DFT results

r²SCAN+rVV10 run on La3AgSiTe7 (P6_3, no. 173) finished: hole eff. mass (ab plane) = 0.90 m_e, hole effective mass along the c axis = 1.3 m_e